Calculated properties

Crystal & Space group & Method & Result \\
\hline
C$_{3}$H$_{8}$Cl$_{4}$N$_{2}$O$_{2}$W & No. 14 & r²SCAN+rVV10 & V$_{zz}$ at the W nucleus -37.7 ×10²¹ V/m²; EFG asymmetry parameter η at the W site 0.15 \\
MgRu3B4 & Cmcm & r2SCAN & V$_{zz}$ at the Mg nucleus 1.01 ×10²¹ V/m²; EFG asymmetry parameter η at the Mg site 0.28; Mg quadrupolar coupling magnitude 4.85 MHz; highest nuclear quadrupole resonance frequency of magnesium 1.43 MHz \\
NaCu$_2$SbCl$_6$ & No. 148 & r²SCAN+rVV10 & V$_{zz}$ at the Na nucleus -0.015 ×10²¹ V/m²; EFG asymmetry parameter η at the Na site 0.00; Na quadrupolar coupling magnitude 0.038 MHz; highest nuclear quadrupole resonance frequency of sodium 0.019 MHz; V$_{zz}$ at the Cu nucleus 9.63 ×10²¹ V/m²; EFG asymmetry parameter η at the Cu site 0.00 \\
Na3CaMgCr3Si8O24 & P2 & r²SCAN+U & V$_{zz}$ at the Ca nucleus 4.78 ×10²¹ V/m²; EFG asymmetry parameter η at the Ca site 0.44; Ca quadrupolar coupling magnitude 4.72 MHz; highest nuclear quadrupole resonance frequency of calcium 0.991 MHz; V$_{zz}$ at the Mg nucleus 0.41 ×10²¹ V/m²; EFG asymmetry parameter η at the Mg site 0.38 \\